## BaPd₂Sb₂ [P2₁/m]
r2SCAN+rVV10 results
volume of the conventional unit cell (10 atoms): 241.6 Å³

## Hg₆SeTe₅ [P3m1]
r2SCAN0 results
volume of the conventional unit cell (12 atoms): 403.6 Å³

## CsHfTe₂ [R3m]
GGA-PBEsol results
volume of the conventional unit cell (hexagonal axes, Z = 3): 390.9 Å³

## GeSiCSn [Pmm2]
AM05 results
volume of the conventional unit cell (Z = 1): 72.15 Å³

## FePd₆Pt₂ [P4₂/mnm]
r²SCAN results
volume of the conventional unit cell: 265.9 Å³
number of formula units Z: 2

## hexagonal diamond Sn [P63/mmc]
r²SCAN results
volume of the conventional unit cell: 141.6 Å³
number of atoms in the cell: 4

## Ni₃AuInBi [P3m1]
GGA-PBEsol results
volume of the conventional unit cell: 91.82 Å³
number of atoms in the cell: 6

## Sc₄Pt₃Ge [Pmm2]
TM results
remark: doubtful: the cell isn't fully relaxed
volume of the conventional unit cell: 147.8 Å³
number of formula units Z: 1